Computed values

r²SCAN gives Zr2N2S [P-3m1] a standard entropy at 298.15 K of 96.25 J/(mol K).

r²SCAN gives CaMg5Bi4 [P-3m1] a frequency of the lowest Γ-point optical mode (negative values denote imaginary frequencies) of 33.49 1/cm, a mean coefficient of linear thermal expansion at T = 300 K of 17.47 10⁻⁶/K, a thermodynamic Grüneisen parameter γ_th at 300 K of 1.531, an isobaric heat capacity at 300 K of 244.2 J/(mol K) and a standard entropy at 298.15 K of 410.9 J/(mol K).

r²SCAN gives FeCo3B4 [Pm] a convex hull distance ΔE_hull of 26 meV/atom, a crystal binding energy relative to isolated atoms of 5.71 eV/atom, a total DOS at the Fermi energy of 0.27 per eV per atom, a γ_bare of 5.20 mJ/(mol K²) and a ρ of 7.46 g/cm3.

a learned potential, harmonic, on a structure that the potential relaxed and DFT didn't gives KMgAsO4 [P63] an edge ratio ν_high/ν_low of the lowest-lying vibrational band gap predicted by an ML potential (1 for a gapless spectrum) of 1.05, a zero-point energy from a machine-learned potential of 71.0 meV/atom and a vibrational entropy at 298 K from a machine-learning potential of 158.2 J/(mol K).

r²SCAN gives ScRhAl [P-62m] a convex hull distance ΔE_hull of 70 meV/atom, a crystal binding energy relative to isolated atoms of 5.29 eV/atom, a total DOS at the Fermi energy of 0.60 per eV per atom, a γ_bare of 4.26 mJ/(mol K²) and a ρ of 5.71 g/cm3.

r²SCAN predicts that Sr2Mg4GaSn3 [P-4m2] has a convex hull distance ΔE_hull of 42 meV/atom, a crystal binding energy relative to isolated atoms of 2.77 eV/atom, a total DOS at the Fermi energy of 0.32 per eV per atom, a γ_bare of 7.5 mJ/(mol K²), a ρ of 4.30 g/cm3 and a heat of formation with spin-orbit effects included of -0.463 eV/atom.

r²SCAN predicts that Mn6SiB2 [Immm] has a convex hull distance ΔE_hull of 85 meV/atom, a crystal binding energy relative to isolated atoms of 4.30 eV/atom, a total DOS at the Fermi energy of 0.44 per eV per atom, a γ_bare of 9.36 mJ/(mol K²) and a ρ of 6.69 g/cm3.

r²SCAN predicts that FePd8 [I4/mmm] has a convex hull distance ΔE_hull of 0.0 meV/atom, a crystal binding energy relative to isolated atoms of 4.27 eV/atom, a total DOS at the Fermi energy of 0.76 per eV per atom, a γ_bare of 16.11 mJ/(mol K²) and a ρ of 11.4 g/cm3.

r2SCAN+rVV10 gives Sr2CuO2I2 [I4/mmm] a C_V,m at 50 K of 56.0 J/(mol K), a C_V,m at 100 K of 105.7 J/(mol K), a C_V,m at 200 K of 146.3 J/(mol K), a C_V,m at 298 K of 160.3 J/(mol K), a C_V,m at 600 K of 170.8 J/(mol K) and a C_V,m at 1000 K of 172.9 J/(mol K).

r²SCAN gives ZrNiBN [P4/nmm] a convex hull distance ΔE_hull of 47 meV/atom, a crystal binding energy relative to isolated atoms of 6.46 eV/atom, a total DOS at the Fermi energy of 0.35 per eV per atom, a γ_bare of 3.28 mJ/(mol K²) and a ρ of 7.14 g/cm3.

PBEsol gives LiMgPdSn-type TiFeCoAl a frequency of the lowest Γ-point optical mode (negative values denote imaginary frequencies) of 276.7 1/cm, a mean coefficient of linear thermal expansion at T = 300 K of 7.510 10⁻⁶/K, a thermodynamic Grüneisen parameter γ_th at 300 K of 1.536, an isobaric heat capacity at 300 K of 87.24 J/(mol K) and a standard entropy at 298.15 K of 84.60 J/(mol K).

r2SCAN+rVV10 gives Ba3B2Se6 [C2/m] a phonon entropy at 50 K of 89 J/(mol K), a phonon entropy at 100 K of 198 J/(mol K), a phonon entropy at 200 K of 341 J/(mol K), a phonon entropy at 298 K of 434 J/(mol K), a phonon entropy at 600 K of 613 J/(mol K) and a phonon entropy at 1000 K of 750 J/(mol K).